Crystal & Space group & Theory & Result \\
\hline
Hf$_2$Ni$_2$Pt & P4/mbm & DFT-r2SCAN & optical reflectivity R at 450 nm 43 %; optical reflectivity R at 550 nm 50 %; optical reflectivity R at 633 nm 56 %; optical reflectivity R at 650 nm 56 % \\
CaHI$_2$ & C2/m & r2SCAN+rVV10 & hull distance 20 meV per atom; energy of cohesion 3.23 eV per atom; density ρ 3.66 g/cm3; formation energy per atom including spin-orbit coupling -1.353 eV per atom \\